DFT results

Formula  Symmetry  Functional  Result
AlCa  Cmcm  r²SCAN  unit cell volume (Z = 8) 412.3 Å³
C$_{10}$H$_6$B$_2$F$_4$N$_4$  C2/m  r2SCAN+D3(BJ)  unit cell volume 535.6 Å³; number of formula units Z 2
AgCu$_7$  Cmmm  r²SCAN  volume of the conventional unit cell (16 atoms) 195.5 Å³
OsTm$_4$NdTe$_4$  Cm  r2SCAN+rVV10  unit cell volume (20 atoms) 572.2 Å³
Mg2Ni3Ge  P63/mmc  r²SCAN  cell volume V (Z = 2) 160.7 Å³; volume per atom 13.39 Å³
CoReAs2  P63/mmc  r2SCAN-L  unit cell volume (Z = 2) 119.9 Å³; volume per atom 14.98 Å³
Ga2PSb  P-4m2  r²SCAN  volume of the conventional unit cell 97.24 Å³; number of atoms in the cell 4
WZn$_2$CuAs$_4$  I$\bar{4}$2m  r²SCAN  unit-cell volume 354.6 Å³; number of atoms in the cell 16
quaternary Heusler SnCoRhMn  F$\bar{4}$3m  SOGGA11  unit cell volume 241.6 Å³; number of atoms in the cell 16; volume per atom 15.10 Å³
hexagonal Mn4CdGaC2  P-6m2  PBEsol  cell volume V 90.88 Å³; number of formula units Z 1; volume per atom 11.36 Å³
PbSi$_4$Ge$_5$  I$\bar{4}$m2  PET-OMAD-S (machine-learned potential)  unit cell volume 459.9 Å³; number of formula units Z 2
Ga$_5$BeMg$_3$  P$\bar{6}$2m  r²SCAN  unit cell volume (Z = 1) 152.7 Å³; volume per atom 16.97 Å³
Bi$_4$CuNiMg$_2$Sm$_2$  P3m1  HSE06+D3  cell volume V 270.7 Å³; number of atoms in the cell 10
Zn$_2$GeSiN$_4$  I$\bar{4}$2m  PBEsol  unit-cell volume 171.3 Å³; number of atoms in the cell 16; volume per atom 10.71 Å³
CuSb  P6$_3$/mmc  PBEsol  unit-cell volume 75.32 Å³; number of formula units Z 2
CuAgZn  P3m1  rMS-RPBEl  unit cell volume 43.25 Å³; number of formula units Z 1
AlW$_2$ZrC$_4$  C2/m  SevenNet-0 (machine-learned potential)  conventional cell volume 176.9 Å³; number of formula units Z 2
CdK$_4$As$_2$  R$\bar{3}$m  r2SCAN+rVV10  unit-cell volume (hexagonal axes) 789.4 Å³; number of atoms in the cell 21
LaFeN2  I-42d  r2SCAN+rVV10  conventional cell volume (16 atoms) 225.4 Å³
UMn4Al8  I4/mmm  r²SCAN  volume of the conventional unit cell 405.1 Å³; number of atoms in the cell 26; volume per atom 15.58 Å³
AgNa$_2$Cl$_3$  C2/m  N12  conventional cell volume (12 atoms) 259.8 Å³
sodium triborate  Pnma  r2SCAN+rVV10  volume of the conventional unit cell (72 atoms) 846.7 Å³
Al$_2$CuLi$_3$O$_4$F$_2$  P6$_3$/mmc  r²SCAN  cell volume (24 atoms) 205.9 Å³
LaC  I4/mmm  LDA  unit cell volume (Z = 2) 76.77 Å³; volume per atom 19.19 Å³
Mg$_5$STe$_3$Se  Cm  r²SCAN  conventional cell volume 592.0 Å³; number of formula units Z 2
IrRu  P$\bar{6}$m2  PBE  volume of the conventional unit cell (Z = 1) 28.21 Å³
L10 NiCu  P4/mmm  PBEsol  unit cell volume 21.53 Å³; number of formula units Z 1
ZnCd$_3$S$_2$Se$_2$  R$\bar{3}$m  PBEsol  unit cell volume (hexagonal axes) 481.6 Å³; number of atoms in the cell 24; volume per atom 20.06 Å³
Mn$_3$Pd$_2$O$_8$  R$\bar{3}$m  PBE+U  volume of the unit cell (hexagonal axes) 474.2 Å³; number of atoms in the cell 39; volume per atom 12.16 Å³
Ta2Nb2W5  Immm  PBEsol  volume of the unit cell (Z = 2) 295.1 Å³; volume per atom 16.39 Å³
chalcopyrite MgSnAs2  I-42d  r²SCAN  unit-cell volume 441.9 Å³; number of atoms in the cell 16
InAuTi$_4$C$_2$  P$\bar{6}$m2  PET-OMat-S (machine-learned potential)  unit cell volume (8 atoms) 117.0 Å³